DFT results

We ran PBEsol on monoclinic lanthanum aluminum hafnium oxide (La$_3$Al$_{15}$Hf$_5$O$_{37}$) (space group Cc) (remark: doubtful: the cell isn't fully relaxed) and found that its isotropic shear modulus μ (Hill approximation) is 68.82 GPa, its Hill Young's modulus E$_H$ is 176.2 GPa, its Hill-averaged Poisson ratio is 0.280, its longitudinal sound speed in the polycrystalline material is 6.230 km s⁻¹ and its transverse sound velocity v$_t$ of the polycrystalline aggregate is 3.443 km s⁻¹.
When orthorhombic intermetallic Ti$_4$Co$_3$Cu (space group Pmmm) is calculated with EAM (force field), the isotropic shear modulus μ (Hill approximation) is 30.62 GPa, the Hill Young's modulus E$_H$ is 84.94 GPa, the Hill-averaged Poisson ratio is 0.387, the longitudinal sound speed in the polycrystalline material is 5.149 km s⁻¹, the transverse sound velocity v$_t$ of the polycrystalline aggregate is 2.211 km s⁻¹ and the θ$_D$ from the mean sound velocity is 306.4 K.
When monoclinic ZnCd$_3$SeS$_2$Te (space group Cm) is calculated with PET-OMat-S (machine-learned potential), the isotropic shear modulus μ (Hill approximation) is 16.15 GPa, the Hill Young's modulus E$_H$ is 43.43 GPa, the max. Γ phonon freq. (computed cell) is 252.7 cm-1, the formation energy referenced to the Cm phases of Zn$_4$SeS$_2$Te and Cd$_4$SeS$_2$Te is 24.69 meV/atom, the Hill-averaged Poisson ratio is 0.345 and the longitudinal sound speed in the polycrystalline material is 3.689 km s⁻¹.
When tetragonal Ni$_2$Pd$_2$GeSi (space group P4/mmm) (superlattice, 2/2 stacking) is calculated with MACE-MPA-0 (machine-learned potential), the isotropic shear modulus μ (Hill approximation) is 41.29 GPa, the Hill Young's modulus E$_H$ is 112.9 GPa, the elastic stiffness c11 is 202.0 GPa, the elastic stiffness c12 is 108.5 GPa, the elastic stiffness c13 is 114.5 GPa and the elastic stiffness c33 is 191.1 GPa.
When tetragonal intermetallic ScPtPdZn (space group I$\bar{4}$m2) is calculated with MACE-MPA-0 (machine-learned potential), the isotropic shear modulus μ (Hill approximation) is 51.21 GPa, the Hill Young's modulus E$_H$ is 137.1 GPa, the elastic stiffness c11 is 184.6 GPa, the elastic stiffness c12 is 99.46 GPa, the elastic stiffness c13 is 130.1 GPa and the elastic stiffness c33 is 204.5 GPa.
We ran r2SCAN on cubic yttrium scandium phosphide (Y$_3$ScP$_4$) (space group Pm$\bar{3}$m) and found that its isotropic shear modulus μ (Hill approximation) is 64.96 GPa, its Hill Young's modulus E$_H$ is 157.7 GPa, its max. Γ phonon freq. (computed cell) is 303.8 cm-1, its formation energy referenced to the Fm$\bar{3}$m phases of ScP and YP is 36.53 meV/atom, its Hill-averaged Poisson ratio is 0.213 and its longitudinal sound speed in the polycrystalline material is 6.586 km s⁻¹.
We ran PET-OMat-S (machine-learned potential) on BaAu2SnSe4 (space group I222) and found that its isotropic shear modulus μ (Hill approximation) is 7.83 GPa, its Hill Young's modulus E$_H$ is 21.25 GPa, its Hill-averaged Poisson ratio is 0.357, its longitudinal sound speed in the polycrystalline material is 2.318 km s⁻¹, its transverse sound velocity v$_t$ of the polycrystalline aggregate is 1.093 km s⁻¹ and its θ$_D$ from the mean sound velocity is 117.1 K.
When cubic CsAsN$_2$ (space group Fd$\bar{3}$m) is calculated with PET-OMat-S (machine-learned potential), the isotropic shear modulus μ (Hill approximation) is 58.78 GPa, the Hill Young's modulus E$_H$ is 144.0 GPa, the elastic stiffness c11 is 131.8 GPa, the elastic stiffness c12 is 65.10 GPa, the elastic stiffness c44 is 85.92 GPa and the Hill-averaged Poisson ratio is 0.225.
We ran HISS on monoclinic Sr$_3$CaSiGeO$_8$ (space group C2) and found that its isotropic shear modulus μ (Hill approximation) is 36.41 GPa, its Hill Young's modulus E$_H$ is 96.68 GPa, its max. Γ phonon freq. (computed cell) is 920.5 cm-1, its formation energy referenced to the F222 phases of Sr$_4$SiGeO$_8$ and Ca$_4$SiGeO$_8$ is 9.067 meV/atom, its Hill-averaged Poisson ratio is 0.328 and its longitudinal sound speed in the polycrystalline material is 5.794 km s⁻¹.
When trigonal chromium gallium fluoride (CrGaF$_6$) (space group P3) is calculated with MACE-MPA-0 (machine-learned potential), the isotropic shear modulus μ (Hill approximation) is 46.89 GPa, the Hill Young's modulus E$_H$ is 99.26 GPa, the max. Γ phonon freq. (computed cell) is 635.3 cm-1, the energy relative to the R$\bar{3}$ ordering is -1.481 meV/atom, the Hill-averaged Poisson ratio is 0.058 and the longitudinal sound speed in the polycrystalline material is 5.119 km s⁻¹.
When GeSiS4 (space group I-4) is calculated with LDA, the isotropic shear modulus μ (Hill approximation) is 17.41 GPa, the Hill Young's modulus E$_H$ is 43.22 GPa, the elastic stiffness c11 is 53.18 GPa, the elastic stiffness c12 is -0.88 GPa and the elastic stiffness c13 is 31.53 GPa.
We ran MACE-MPA-0 (machine-learned potential) on Ca2Sc3Se6 (space group C2/m) and found that its isotropic shear modulus μ (Hill approximation) is 32.60 GPa, its Hill Young's modulus E$_H$ is 79.00 GPa, its Hill-averaged Poisson ratio is 0.211, its longitudinal sound speed in the polycrystalline material is 4.611 km s⁻¹, its transverse sound velocity v$_t$ of the polycrystalline aggregate is 2.789 km s⁻¹ and its θ$_D$ from the mean sound velocity is 314.7 K.